Simulation summary

[r²SCAN+rVV10] trigonal HgAlTeI (space group P3m1): relaxation strain of the exfoliated layer = 0.0 %, layer-to-layer distance in the crystal = 9.68 Å, shortest distance between atoms in adjacent layers = 3.88 Å
[r²SCAN+rVV10] hexagonal BaCu (space group P63/mmc): relaxation strain of the exfoliated layer = -0.4 %, layer-to-layer distance in the crystal = 8.21 Å, shortest distance between atoms in adjacent layers = 4.83 Å